{"formula": "ZrTiN2", "sg": "C2/m", "xc": "PET-OMat-S (machine-learned potential)", "cell volume [Å³]": 175.7, "number of formula units Z": 4}